Calculated properties

Compound & Space group & Method & Result \\
\hline
HfAsSe & Immm & r²SCAN & bulk modulus B 104 GPa \\
YNb3O6 & P63/mcm & HSE06 & calculated electronic band gap 2.01 eV \\